Calculated properties

formula	space group	theory	ΔH_f [eV/atom]
MgMoO	P21/m	DFT (r2SCAN)	-1.91
orthorhombic Hg5InI	Imm2	DFT (r2SCAN)	-0.10